{"compound": "CsDyCdSe3", "space_group": "Cmcm", "method": "BLYP", "cell volume (Z = 4) [Å³]": 849.4, "volume per atom [Å³]": 35.39}
{"compound": "BaSO4", "space_group": "Pnma", "method": "DFT-PBEsol", "cell volume [Å³]": 342.0, "number of formula units Z": 4}
{"compound": "antimony pentoxide (Sb2O5)", "space_group": "C2/c", "method": "DFT-r2SCAN", "cell volume (Z = 4) [Å³]": 411.0}
{"compound": "Zr2Au4Zn3", "space_group": "C2/m", "method": "DFT-r2SCAN", "cell volume (Z = 2) [Å³]": 315.7, "volume per atom [Å³]": 17.54}
{"compound": "Zr6FeSn2", "space_group": "P-62m", "method": "DFT-r2SCAN", "cell volume (Z = 1) [Å³]": 192.7}
{"compound": "LiAgF4", "space_group": "P21/c", "method": "PET-MAD-S 1.6 (machine-learned potential)", "cell volume (24 atoms) [Å³]": 311.4, "volume per atom [Å³]": 12.97}
{"compound": "Mg2MnCo3", "space_group": "P63/mmc", "method": "DFT-PBE", "cell volume (12 atoms) [Å³]": 160.4}
{"compound": "WReS2Te2", "space_group": "P-6m2", "method": "PBE+D3(BJ)", "cell volume (Z = 1) [Å³]": 119.0}
{"compound": "YSc2S3", "space_group": "P-3m1", "method": "DFT-r2SCAN", "cell volume (Z = 1) [Å³]": 112.8}
{"compound": "TaCrCN", "space_group": "R3m", "method": "AM05", "cell volume (hexagonal axes) [Å³]": 117.1, "number of formula units Z": 3}
{"compound": "YInO2", "space_group": "P63/mmc", "method": "DFT-PBE", "cell volume (Z = 2) [Å³]": 135.0, "volume per atom [Å³]": 16.87}
{"compound": "Li4CrSe2Br3", "space_group": "P-3m1", "method": "r²SCAN+rVV10", "cell volume (Z = 2) [Å³]": 382.0}